Computed values

We ran r²SCAN on AuCd (#194) and found that its lowest ω_opt(Γ) (< 0 if imaginary) is 78.75 1/cm.